Computed values

BaSr3Sb2O (I4mm) by r2SCAN with spin–orbit coupling (remark: The undoped crystal's own electrons and holes change the coefficient by 10 μV/K or more up to 10¹⁸ per cm³ at 900 K, and the second set's often at heavier doping and lower temperature too. Those values hang on the gap, and on giving electrons and holes the same relaxation time. r2SCAN usually makes a gap too narrow. HSE06 gives these bands a gap of 1.13 eV) => intrinsic carrier conc. (T = 600 K) 2.7e+15 cm^-3, intrinsic carrier conc. (T = 900 K) 1.1e+17 cm^-3
AgBi2S3Cl (P21/m) by HSE06 with spin–orbit coupling => intrinsic carrier conc. (T = 600 K) 1.3e+15 cm^-3, intrinsic carrier conc. (T = 900 K) 1.2e+17 cm^-3
BiGaRh$_2$S$_6$ (P2$_1$/m) by r2SCAN with spin–orbit coupling (remark: The undoped crystal's own electrons and holes change the coefficient by 10 μV/K or more up to 10¹⁸ per cm³ at 600 K and up to 10¹⁹ at 900 K, and the second set's often at heavier doping and lower temperature too. Those values hang on the gap, and on giving electrons and holes the same relaxation time. r2SCAN usually makes a gap too narrow. HSE06 gives these bands a gap of 1.55 eV) => intrinsic carrier conc. (T = 600 K) 8.8e+16 cm^-3, intrinsic carrier conc. (T = 900 K) 2.4e+18 cm^-3
SrMg$_3$Si$_2$ (C2/m) by HSE06 with spin–orbit coupling => intrinsic carrier conc. (T = 300 K) 1.7e+21 cm^-3, intrinsic carrier conc. (T = 600 K) 1.7e+21 cm^-3, intrinsic carrier conc. (T = 900 K) 1.7e+21 cm^-3
cubic silicon diphosphide by r2SCAN with spin–orbit coupling (remark: The undoped crystal's own electrons and holes change the coefficient by 10 μV/K or more up to 10²¹ per cm³ at 300 K, up to 10²¹ at 600 K and up to 10²¹ at 900 K, and the second set's often at heavier doping and lower temperature too. Those values hang on the overlap, and on giving electrons and holes the same relaxation time. r2SCAN can close a real gap. HSE06 gives these bands no gap) => intrinsic carrier conc. (T = 300 K) 7.5e+20 cm^-3, intrinsic carrier conc. (T = 600 K) 7.7e+20 cm^-3, intrinsic carrier conc. (T = 900 K) 8.1e+20 cm^-3
LuBi$_2$O$_4$I (P4/mmm) by r2SCAN with spin–orbit coupling => intrinsic carrier conc. (T = 900 K) 1.7e+16 cm^-3
rhodium(III) bromide (C2/m) by r2SCAN with spin–orbit coupling (remark: The undoped crystal's own electrons and holes change the coefficient by 10 μV/K or more up to 10¹⁸ per cm³ at 900 K, and the second set's often at heavier doping and lower temperature too. Those values hang on the gap, and on giving electrons and holes the same relaxation time. r2SCAN usually makes a gap too narrow. HSE06 gives these bands a gap of 2.49 eV) => intrinsic carrier conc. (T = 900 K) 1.6e+17 cm^-3
half-Heusler VRuSb by r2SCAN with spin–orbit coupling (remark: The undoped crystal's own electrons and holes change the coefficient by 10 μV/K or more up to 10¹⁹ per cm³ at 600 K and up to 10²⁰ at 900 K, and the second set's often at heavier doping and lower temperature too. Those values, of which some even have their sign reversed, hang on the gap, and on giving electrons and holes the same relaxation time. HSE06 gives these bands a gap of 1.05 eV) => intrinsic carrier conc. (T = 300 K) 1.5e+16 cm^-3, intrinsic carrier conc. (T = 600 K) 3.2e+18 cm^-3, intrinsic carrier conc. (T = 900 K) 3e+19 cm^-3
Y$_3$NTe$_3$ (P2$_1$/c) by r2SCAN with spin–orbit coupling => intrinsic carrier conc. (T = 900 K) 3.5e+16 cm^-3
Sr$_2$AgAuO$_4$ (C2/m) by r2SCAN with spin–orbit coupling => intrinsic carrier conc. (T = 900 K) 1.2e+16 cm^-3
TlNbOBr$_4$ (C2) by r2SCAN with spin–orbit coupling => intrinsic carrier conc. (T = 600 K) 7.6e+14 cm^-3, intrinsic carrier conc. (T = 900 K) 8.4e+16 cm^-3
CaAuScSe$_3$ (P2$_1$/m) by HSE06 with spin–orbit coupling => intrinsic carrier conc. (T = 300 K) 2.1e+17 cm^-3, intrinsic carrier conc. (T = 600 K) 3.9e+18 cm^-3, intrinsic carrier conc. (T = 900 K) 1.4e+19 cm^-3
SrZnSi (P63/mmc) by HSE06 with spin–orbit coupling => intrinsic carrier conc. (T = 300 K) 2e+20 cm^-3, intrinsic carrier conc. (T = 600 K) 2.3e+20 cm^-3, intrinsic carrier conc. (T = 900 K) 2.9e+20 cm^-3
beta-indium monoselenide (P6$_3$/mmc) by r2SCAN with spin–orbit coupling (remark: The undoped crystal's own electrons and holes change the coefficient by 10 μV/K or more up to 10¹⁸ per cm³ at 900 K, and the second set's often at heavier doping and lower temperature too. Those values hang on the gap, and on giving electrons and holes the same relaxation time. r2SCAN usually makes a gap too narrow. HSE06 gives these bands a gap of 1.18 eV) => intrinsic carrier conc. (T = 600 K) 2.7e+15 cm^-3, intrinsic carrier conc. (T = 900 K) 8.8e+16 cm^-3
cubic indium nitride by r2SCAN with spin–orbit coupling (remark: The undoped crystal's own electrons and holes change the coefficient by 10 μV/K or more up to 10²⁰ per cm³ at 300 K, up to 10²⁰ at 600 K and up to 10²⁰ at 900 K, and the second set's often at heavier doping and lower temperature too. Those values, of which some even have their sign reversed, hang on the gap, and on giving electrons and holes the same relaxation time. r2SCAN can close a real gap. HSE06 gives these bands a gap of 0.48 eV) => intrinsic carrier conc. (T = 300 K) 1.3e+18 cm^-3, intrinsic carrier conc. (T = 600 K) 5.8e+18 cm^-3, intrinsic carrier conc. (T = 900 K) 1.4e+19 cm^-3
K$_2$PdP$_2$ (Cmcm) by HSE06 with spin–orbit coupling => intrinsic carrier conc. (T = 900 K) 1.2e+16 cm^-3
Li3SmBi2 (P-3m1) by DFT-HSE06 => intrinsic carrier conc. (T = 300 K) 1e+19 cm^-3, intrinsic carrier conc. (T = 600 K) 2.6e+19 cm^-3, intrinsic carrier conc. (T = 900 K) 5e+19 cm^-3
Zr2NiAs2 (P63/mmc) by HSE06 with spin–orbit coupling => intrinsic carrier conc. (T = 300 K) 5.9e+20 cm^-3, intrinsic carrier conc. (T = 600 K) 6.4e+20 cm^-3, intrinsic carrier conc. (T = 900 K) 7.3e+20 cm^-3
Sc4SeS5 (C2/m) by r2SCAN with spin–orbit coupling (remark: The undoped crystal's own electrons and holes change the coefficient by 10 μV/K or more up to 10¹⁹ per cm³ at 600 K and up to 10²⁰ at 900 K, and the second set's often at heavier doping and lower temperature too. Those values, of which some even have their sign reversed, hang on the gap, and on giving electrons and holes the same relaxation time. r2SCAN usually makes a gap too narrow. HSE06 gives these bands a gap of 0.95 eV) => intrinsic carrier conc. (T = 300 K) 1.2e+16 cm^-3, intrinsic carrier conc. (T = 600 K) 2e+18 cm^-3, intrinsic carrier conc. (T = 900 K) 1.4e+19 cm^-3
MgIn$_2$SnAs$_4$ (I$\bar{4}$2m) by r2SCAN with spin–orbit coupling (remark: The undoped crystal's own electrons and holes change the coefficient by 10 μV/K or more up to 10¹⁸ per cm³ at 600 K and up to 10¹⁹ at 900 K, and the second set's often at heavier doping and lower temperature too. Those values hang on the gap, and on giving electrons and holes the same relaxation time. r2SCAN usually makes a gap too narrow. HSE06 gives these bands a gap of 0.85 eV) => intrinsic carrier conc. (T = 300 K) 3.9e+13 cm^-3, intrinsic carrier conc. (T = 600 K) 3.2e+16 cm^-3, intrinsic carrier conc. (T = 900 K) 4.3e+17 cm^-3
Cu2ZrTeS2 (C2/m) by HSE06 with spin–orbit coupling => intrinsic carrier conc. (T = 300 K) 5.1e+13 cm^-3, intrinsic carrier conc. (T = 600 K) 8.2e+16 cm^-3, intrinsic carrier conc. (T = 900 K) 1.3e+18 cm^-3
TaCoSi (Pnma) by HSE06 with spin–orbit coupling => intrinsic carrier conc. (T = 300 K) 7e+20 cm^-3, intrinsic carrier conc. (T = 600 K) 8.1e+20 cm^-3, intrinsic carrier conc. (T = 900 K) 9.8e+20 cm^-3
CuIn$_4$SbS$_8$ (R3m) by HSE06 with spin–orbit coupling => intrinsic carrier conc. (T = 300 K) 2.3e+16 cm^-3, intrinsic carrier conc. (T = 600 K) 1.8e+18 cm^-3, intrinsic carrier conc. (T = 900 K) 8.7e+18 cm^-3
CuAu-type copper indium sulfide by HSE06 with spin–orbit coupling => intrinsic carrier conc. (T = 600 K) 5e+14 cm^-3, intrinsic carrier conc. (T = 900 K) 3.9e+16 cm^-3
SrMg2CrN4 (Pmn21) by r2SCAN with spin–orbit coupling => intrinsic carrier conc. (T = 900 K) 8.9e+15 cm^-3
SiAsSe$_3$ (R$\bar{3}$) by r2SCAN with spin–orbit coupling => intrinsic carrier conc. (T = 900 K) 4.2e+16 cm^-3
CaSb$_2$Te$_4$ (R$\bar{3}$m) by HSE06 with spin–orbit coupling => intrinsic carrier conc. (T = 300 K) 1.1e+14 cm^-3, intrinsic carrier conc. (T = 600 K) 8.3e+16 cm^-3, intrinsic carrier conc. (T = 900 K) 1.2e+18 cm^-3
AgV3O8 (P21/m) by r2SCAN with spin–orbit coupling (remark: The undoped crystal's own electrons and holes change the coefficient by 10 μV/K or more up to 10¹⁸ per cm³ at 600 K and up to 10²⁰ at 900 K, and the second set's often at heavier doping and lower temperature too. Those values, of which some even have their sign reversed, hang on the gap, and on giving electrons and holes the same relaxation time. r2SCAN usually makes a gap too narrow. HSE06 gives these bands a gap of 2.04 eV; The holes are so heavy that they may hop rather than move in bands, which the calculation assumes) => intrinsic carrier conc. (T = 600 K) 2.2e+17 cm^-3, intrinsic carrier conc. (T = 900 K) 6.5e+18 cm^-3
CuTe$_2$Br (P2$_1$/c) by r2SCAN with spin–orbit coupling (remark: The undoped crystal's own electrons and holes change the coefficient by 10 μV/K or more up to 10¹⁸ per cm³ at 600 K and up to 10²⁰ at 900 K, and the second set's often at heavier doping and lower temperature too. Those values, of which some even have their sign reversed, hang on the gap, and on giving electrons and holes the same relaxation time. r2SCAN usually makes a gap too narrow. HSE06 gives these bands a gap of 1.25 eV) => intrinsic carrier conc. (T = 600 K) 3.1e+17 cm^-3, intrinsic carrier conc. (T = 900 K) 6.2e+18 cm^-3